First-principles data

| Formula | Space group | Functional | ρ_calc [g/cm3] | Energy above the lowest-energy combination of other phases [meV/atom] | Cohesive energy [eV atom⁻¹] |
|---|---|---|---|---|---|
| ThZrCN4 | P4mm | r2SCAN meta-GGA | 5.39 | 34 | 6.75 |